* LaZr₂Zn in P4/mmm, No. 123: r²SCAN cell volume 92.89 Å³, number of formula units Z 1
* Ca₂BeN₂ in I4/mmm, No. 139: HSE cell volume (10 atoms) 144.4 Å³, volume per atom 14.44 Å³
* HfZr₄Zn in P4/mmm, No. 123: r²SCAN cell volume (Z = 1) 129.9 Å³
* D019 WIr₃ in P6₃/mmc, No. 194: r²SCAN cell volume 116.2 Å³, number of formula units Z 2, volume per atom 14.53 Å³
* Ga2NP in P3m1: r2SCAN+D3(BJ)-ATM cell volume 61.83 Å³, number of formula units Z 1, volume per atom 15.46 Å³
* AlTi₂V₂N₃ in P6₃/mmc, No. 194: r²SCAN cell volume 172.2 Å³, number of formula units Z 2
* CaMg3Cu in Cmmm: r²SCAN cell volume 457.0 Å³, number of formula units Z 4
* Na₃Ag₃As₂ in R3̄m, No. 166: HSE cell volume (hexagonal axes) 569.9 Å³, number of formula units Z 3
* Ga₄Sb₃N in P4̄3m, No. 215: r²SCAN cell volume (Z = 1) 188.5 Å³, volume per atom 23.56 Å³
* Sm₂OS₂ in P2₁/c, No. 14: r²SCAN cell volume 412.6 Å³, number of formula units Z 4
* K₂CoGaO₄ in C2, No. 5: r2SCAN+U cell volume (Z = 4) 478.4 Å³
* Fe₂Pt₃Ni₂ in C2/m, No. 12: MACE-MPA-0 (machine-learned potential) cell volume (Z = 2) 188.7 Å³, volume per atom 13.48 Å³
* Sr₃MoCrO₇ in I4mm, No. 107: PBE+U cell volume 329.3 Å³, number of atoms in the cell 24, volume per atom 13.72 Å³
* YPtGe in P6̄2m, No. 189: r²SCAN cell volume (9 atoms) 170.8 Å³
* Mn₂IrNi₃Ga₂ in P4̄m2, No. 115: PET-OMat-S (machine-learned potential) cell volume 101.0 Å³, number of formula units Z 1, volume per atom 12.63 Å³
* AlCo₂Cu₄ in P1, No. 1: GGA-PBEsol cell volume 79.39 Å³, number of atoms in the cell 7
* Pb3HgMgTe5 in R3m: revPBE cell volume (hexagonal axes) 1004 Å³, number of formula units Z 3, volume per atom 33.45 Å³
* K₂AuCl₄ in P4/mmm, No. 123: MS-PBEl cell volume 230.0 Å³, number of formula units Z 1, volume per atom 32.86 Å³
* CoNi in I41/amd: r²SCAN cell volume (8 atoms) 85.04 Å³
* Fe₄Co in I4/mmm, No. 139: r²SCAN cell volume (Z = 2) 115.4 Å³, volume per atom 11.54 Å³
* layered LiCoO₂: r2SCAN+rVV10 cell volume (hexagonal axes) 94.32 Å³, number of formula units Z 3
* Ti6Fe2CoIr3 in I4mm: PET-OMat-S (machine-learned potential) cell volume (24 atoms) 340.0 Å³
* MgNi4Sb in F-43m: r2SCAN+rVV10 cell volume 312.2 Å³, number of formula units Z 4
* face-centered cubic Rh: GGA-PBE cell volume (4 atoms) 56.81 Å³, volume per atom 14.20 Å³